| Formula | Symmetry | System | Theory | Remark | Result |
|---|---|---|---|---|---|
| cubic CuAgAuZn | F4̄3m | - | r²SCAN | - | C11 139 GPa; C12 132 GPa; C44 68.3 GPa |
| monoclinic SiAs₅ | P2/m | - | r2SCAN+rVV10 | - | calculated density 4.55 g/cm3; energy relative to the most stable decomposition products 41 meV per atom; cohesion energy 3.36 eV per atom |
| rhombohedral Sc₄ZnGa₃ | R3̄m | - | phonons alone in r2SCAN, at 300 K | - | electron mean free path λ at 300 K (r2SCAN, with any SOC correction) 10.5 nm; r2SCAN electron-phonon resistivity at 300 K, SOC-corrected where applicable 20.66 μΩ-cm |
| orthorhombic Fe₂NiAl | Immm | - | r²SCAN | - | C_abs/V of a small sphere in water (400–700 nm) 20 μm²/μm³; C_abs/V of a small sphere in water (700–1350 nm) 5.4 μm²/μm³ |
| HfRu(100)/PrN(100) Schottky contact | - | - | r2SCAN+rVV10 with HSE06 band edges | this method failed a lab check: a barrier's change between two metals on one substrate; 4f levels left out | n-type SBH -0.44 eV; p-type SBH 0.86 eV |
| BaAg4Sn | F-43m | - | r²SCAN | - | Vzz at the Ba nucleus 0.00 ×10²¹ V/m²; Vzz at the Ag nucleus -9.31 ×10²¹ V/m²; Ag-site field-gradient asymmetry parameter 0.00; Vzz at the Sn nucleus 0.00 ×10²¹ V/m² |
| Ho3Cu3Sb4 | I-43d | - | r²SCAN | - | Pugh ratio (K/G) 1.51; longitudinal wave speed cL 4.20 km s⁻¹; transverse acoustic velocity 2.49 km s⁻¹; average speed of sound 2.76 km s⁻¹; Debye temp. 295 K; κ_min 0.66 W/(m·K) |
| amorphous germanium-selenium (43 at.% Ge and 57 at.% Se) | - | - | r2SCAN+rVV10 | a learned potential made the glass | clamped-ion relative permittivity 9.17; relative permittivity εr (static) 17.6 |
| rhombohedral Ba₂CaC₆O₆N₆ | R3̄ | - | r2SCAN shifted to the HSE06 gap | - | long-wavelength refractive index 1.82; electronic dielectric constant 3.32; RI at 589 nm 1.85; zero-frequency electronic birefringence Δn(0) 0.315; birefringence Δn at 589 nm 0.342; Abbe coefficient 37 |
| calcite-type GaBO3 | R-3c | (10-14) surface, ending in O over GaBO | r²SCAN | - | computed band gap at the surface 4.00 eV |
| Mo3TiV2C6 | P3m1 | - | r2SCAN+SOC | - | formation energy from the elements -0.3 eV per atom |
| SrMg8Ir4 | I4/mmm | - | r²SCAN | - | worst-axis ρ0λ 19.0 ×10⁻¹⁶ Ω m² |
| NbSI | F-43m | - | r2SCAN+rVV10 | - | avg. Bader vol. (Nb) 14.2 Å3; avg. Bader vol. (S) 26.6 Å3; avg. Bader vol. (I) 35.7 Å3 |
| tetragonal ReMn₃Al₂Ge₂ | P4̄m2 | - | r²SCAN | - | K0 129 GPa |
| tetragonal Ti₃FeAs₂ | P4̄m2 | - | r2SCAN+DMFT at 600 K with a fixed double counting | - | relative DMFT spectral weight of the magnetic ions at the poorer gap edge (taken as 0 for no gap or a gap set by a wide band) 0.00 % |
| monoclinic Pt₂SnS₆ | C2/m | Ptᵢ center | HSE06 | further charges may be stable | (+1/0) charge transition level above the VBM 1.15 eV; (+1/0) charge transition level below the CBM 0.78 eV |
| monoclinic Sr₂Mg₃H₁₀ | C2/m | electrons in the conduction band | r2SCAN + spin-orbit coupling | - | Seebeck coefficient at 600 K and a carrier concentration of 1e+18 cm⁻³ -596 μV K⁻¹; Seebeck coefficient at 600 K and a carrier concentration of 1e+19 cm⁻³ -398 μV K⁻¹; Seebeck coefficient at 600 K and a carrier concentration of 1e+20 cm⁻³ -205 μV K⁻¹; Seebeck coefficient at 600 K and a carrier concentration of 1e+21 cm⁻³ -66 μV K⁻¹ |
| cubic Sr₄ZnTi₃O₁₂ | Im3̄m | - | r²SCAN | - | cell volume per atom 12 A^3/atom |
| monoclinic Cs₂NiP₂S₆ | P2₁/c | - | r2SCAN+rVV10 | - | constant-volume specific heat (Cv, 298 K) 0.414 J g⁻¹ K⁻¹ |
| La2Pt9Al16 | Immm | - | r²SCAN | - | La 5d PDOS at EF (states/eV/La atom) 0.45; La 4f PDOS at EF (states/eV/La atom) 0.072; Pt 5d PDOS at EF (states/eV/Pt atom) 0.13; Al 3p PDOS at EF (states/eV/Al atom) 0.20 |
| triclinic C₃₀H₂₄Cl₂N₈O₂ | P1̄ | - | HSE06 | - | computed smallest direct band-gap energy Eg,dir 3.65 eV; computed band gap with SOC 3.62 eV |
| monoclinic SrLaGa₈ | C2/m | - | r²SCAN | - | N(E) within ~0.2 eV of EF 0.256 states/eV per atom |
| monoclinic Rb₃BAs₂ | C2/c | - | r2SCAN+rVV10 | - | hole effective mass at 10 degrees from the crystallographic a direction 1.7 m_0; hole effective mass mh* at 10° from the (001) normal 2.1 m_0; hole mass along the b-axis 3.0 m_0 |
| RbCdBiBr3Cl3 | P1 | - | HSE06 | - | computed E_gap 4.6 eV |
| Cs2NaGdSb2 | Ibam | - | r2SCAN+rVV10 shifted to the HSE06 gap | - | index of refraction for a-polarized light (589 nm) 3.14; refractive index nb at 589 nm 3.09; RI at 589 nm (along c) 3.94 |
| orthorhombic MgCoSiO₄ | Pnma | - | r2SCAN+U | - | minimum silicon–oxygen bond distance d_min 1.61 Å; minimum cobalt–oxygen bond distance d_min 2.06 Å; minimum magnesium–oxygen bond distance d_min 2.06 Å |
| tetragonal Na₂SrCaSb₂ | P4̄m2 | 1 + 1 superlattice | PBEsol | doubtful | CBM effective mass 0.62 m_0 |
| cubic Ta₃SiN₄ | Pm3̄m | - | r²SCAN | - | shear modulus G 86.2 GPa; Young's modulus 236 GPa; Poisson coefficient 0.37; calculated density 12.3 g/cm3; B 295 GPa; universal anisotropy factor AU 5.3 |
| hexagonal Ta₂FeGa₃ | P6₃/mmc | - | r²SCAN | - | absorptive part of the interband relative permittivity at 3 eV 17; absorptive part of the interband relative permittivity at 5 eV 11 |
| tetragonal TiNi₁₅Sb₄ | P4/mmm | - | r²SCAN | - | density of states at the Fermi level 0.79 per eV per atom |
| orthorhombic Sc₈SnGe₃N₂ | Amm2 | - | HSE06 | - | N(E) within ~0.4 eV of EF 0.573 states/eV per atom |
| MnAlSi | I4mm | (101) surface, ending in Al over Mn, from the bulk band edges | HSE06 | - | surface IP 4.7 eV |